Computed values

Calculations on SrGaSi (No. 187) with DFT-r2SCAN yield a mass density of 4.31 g/cm3, an energy of cohesion of 3.65 eV per atom and a density of states at the Fermi level of 0.329 per eV per atom.